Computed values

ZrTiO2 (P321, no. 150) by GGA-PBEsol → mean atomic volume 11.4 Å3/atom
orthorhombic Co2Si(001)/tetragonal Cs2HgO2(110) stack by r²SCAN+rVV10 (remark: this method failed a lab check: work of separation) → ideal work of separation (W_sep) 1.65 J m-2
manganese ditelluride (Cmcm, no. 63), Nb_Mn center, 1-in-8 replacement by HSE (remark: doubtful: it includes the strain energy of another functional's geometry) → energy of substitution -0.15 eV
tetragonal Nd2MoO6 (I41/acd, no. 142) by r²SCAN → root-mean-square displacement of Nd along one axis at 0 K 0.031 Å, root-mean-square displacement of Mo along one axis at 0 K 0.037 Å, root-mean-square displacement of O along one axis at 0 K 0.059 Å
Sn8Ge3Pb5 (Pm, no. 6) by r²SCAN → formation enthalpy 0.12 eV atom⁻¹
Y2CoZn (P4/mmm, no. 123), Y_Zn[0] center, 32-site supercell, all Δμ = 0 relative to the elemental phases by MACE-MPA-0 (machine-learned potential) → formation energy E_f 1.95 eV
CaMgB14 (Imma), Ca vacancy by r²SCAN with HSE06 band edges → PL FWHM (300 K, electron capture, initial charge 0) 0.41 eV
Ge3SiC (Cm), (010) surface, 7.3 Å film by GGA-PBEsol → surface EA 4.50 eV
MnPtSbO6 (Pc, no. 7) by r²SCAN+U → computed volume deformation potential of the minimum direct band gap -2.32 eV, d ln M/d ln V 0.19, modulus of hydrostatic compression 210 GPa
EuGd4N5 (I4/mmm, no. 139) by HSE → computed energy gap for one spin direction 1.78 eV
SrAuIn (P-1) by mBEEF → density of electronic states g(E) within roughly 0.4 eV on either side of the Fermi level 0.502 states/eV per atom
triclinic rubidium niobate by r²SCAN → non-SOC r2SCAN band gap 4.00 eV